Values from experiment

BiAsO4 (tetrarooseveltite, scheelite type, I41/a, 24 atoms per cell) | measured | unit cell volume 302.3 Å³, or 12.59 Å³ per atom
Gd2Ge2O7 (pyrochlore, Fd-3m, 88 atoms per cell, high-pressure form) | measured | unit cell volume 998.5 Å³, or 11.35 Å³ per atom